Calculated properties

| Compound | Symmetry | Functional | N(E) within ~0.2 eV of E<sub>F</sub> [states/eV per atom] | Average Fermi velocity [10⁵ m/s] | G<sub>H</sub> [GPa] | Hill-averaged Young's modulus [GPa] | Elastic stiffness constant C<sub>11</sub> [GPa] | Elastic stiffness constant C<sub>12</sub> [GPa] |
|---|---|---|---|---|---|---|---|---|
| AlBNSb | No. 160 | DFT (PBEsol) | 0.154 | 5.287 | 58.32 | 149.8 | 215.7 | 66.94 |